Simulation summary

Formula	Space group	Theory	Result
Hg2Cd5STe6	Cm	Stillinger-Weber (force field)	unit cell volume 909.2 Å³; number of atoms in the cell 28
LiLaPt2O4	P42/mmc	r²SCAN	volume of the conventional unit cell 200.2 Å³; number of formula units Z 2
SnMgKRbTe4	P4222	r²SCAN	conventional cell volume (16 atoms) 557.2 Å³; volume per atom 34.83 Å³
ThP2	I4mm	r²SCAN	volume of the unit cell 540.2 Å³; number of formula units Z 8
FeTa3Zr2	P63/mmc	r²SCAN	volume of the unit cell (12 atoms) 225.1 Å³
Fe7Ga3	C2/m	r²SCAN	volume of the unit cell (Z = 2) 246.1 Å³
Li8Si	I4/mmm	r²SCAN	cell volume V 311.2 Å³; number of atoms in the cell 18
AlIn3PAs3	P3m1	DFT-LDA	volume of the conventional unit cell 202.1 Å³; number of atoms in the cell 8